First-principles data

## FeGaI6 [#8]
r²SCAN+D3(BJ) results
volume of the unit cell: 696.3 Å³
number of atoms in the cell: 16

## Pd9PtBi2 [P4/mmm]
r2SCAN results
volume of the unit cell: 197.3 Å³
number of atoms in the cell: 12

## Cu2ZnTiSe4 [I-42m]
PET-MAD-S 1.6 (machine-learned potential) results
volume of the unit cell (16 atoms): 351.2 Å³

## Ru [Fm-3m]
RPBE results
volume of the unit cell: 55.97 Å³
number of atoms in the cell: 4
volume per atom: 13.99 Å³

## MgSc4Zr [#123]
PBEsol results
volume of the unit cell (Z = 1): 138.1 Å³
volume per atom: 23.02 Å³

## Ga3Ru5 [#65]
PBE results
volume of the unit cell (Z = 2): 224.9 Å³

## calcium hexafluorotitanate [#166]
PET-MAD-S 1.6 (machine-learned potential) results
volume of the unit cell (hexagonal axes): 287.2 Å³
number of formula units Z: 3

## ZrGeO4 [I41/amd]
PET-MAD-S 1.6 (machine-learned potential) results
volume of the unit cell (Z = 4): 282.9 Å³
volume per atom: 11.79 Å³

## AlMo4Ru5 [#123]
BEEF-vdW results
volume of the unit cell: 146.7 Å³
number of formula units Z: 1

## AlIr3Si2 [#123]
r2SCAN results
volume of the unit cell (6 atoms): 79.78 Å³

## Al4Ga2InP10Sc3 [#5]
r2SCAN results
volume of the unit cell: 900.7 Å³
number of atoms in the cell: 40

## Co2MnNi4Ru [#25]
PET-OMat-S (machine-learned potential) results
volume of the unit cell (Z = 1): 91.97 Å³

## Cl6CsFeMn [#149]
HSE06 results
remark: not the ground state
volume of the unit cell: 284.4 Å³
number of formula units Z: 1

## GeIn2PdTe5 [#11]
r²SCAN+rVV10 results
volume of the unit cell: 542.7 Å³
number of atoms in the cell: 18
volume per atom: 30.15 Å³

## Ba2NiWO6 [Fm-3m]
PBEsol results
volume of the unit cell (40 atoms): 513.7 Å³

## Au2In3Rb [#164]
r2SCAN results
volume of the unit cell (Z = 2): 361.0 Å³

## NiPb2 [Pnnm]
revPBE results
volume of the unit cell: 149.4 Å³
number of atoms in the cell: 6

## Cr3Ru2V4 [#164]
r2SCAN results
volume of the unit cell (9 atoms): 118.7 Å³

## Li4Ni3O16Ti5 [#8]
PBE+U results
volume of the unit cell: 574.6 Å³
number of atoms in the cell: 56

## Ge2SiSn [#156]
PBE results
volume of the unit cell: 104.1 Å³
number of formula units Z: 1

## Cr3S4 [#12]
PET-OMat-S (machine-learned potential) results
remark: not the ground state
volume of the unit cell: 230.8 Å³
number of atoms in the cell: 14

## CaSnSiO5 [C2/c]
optB86b-vdW results
volume of the unit cell: 394.6 Å³
number of formula units Z: 4

## ScSeTe [#8]
PET-MAD-S 1.6 (machine-learned potential) results
volume of the unit cell: 293.0 Å³
number of formula units Z: 4
volume per atom: 24.41 Å³

## La2Ni2Sn [Cmmm]
r2SCAN results
volume of the unit cell: 229.2 Å³
number of formula units Z: 2

## HfMoP [#189]
r²SCAN+rVV10 results
volume of the unit cell (9 atoms): 139.5 Å³

## SrCuMn2Se4 [Cmcm]
r2SCAN results
volume of the unit cell (Z = 4): 697.3 Å³
volume per atom: 21.79 Å³

## Pt8Zr [#139]
SevenNet-l3i5 (machine-learned potential) results
volume of the unit cell (18 atoms): 290.8 Å³

## BiHfO5Y [#99]
r²SCAN+rVV10 results
volume of the unit cell (Z = 1): 134.1 Å³

## cubic perovskite yttrium orthoaluminate [#221]
PBE results
volume of the unit cell: 51.25 Å³
number of formula units Z: 1
volume per atom: 10.25 Å³

## NaCdSb [Pbca]
r2SCAN results
volume of the unit cell: 640.1 Å³
number of formula units Z: 8
volume per atom: 26.67 Å³

## Mg4ScY3 [#229]
PBE results
volume of the unit cell (Z = 2): 423.9 Å³

## Fe2P-type GePt2
r2SCAN results
volume of the unit cell: 139.3 Å³
number of formula units Z: 3
volume per atom: 15.48 Å³